Simulation summary

With HSE06 with r2SCAN's spin-orbit shift, we obtain for BN on GeSe a calculated band gap Eg of the bottom layer of 1.82 eV and a calculated band gap Eg of the top layer of 5.65 eV.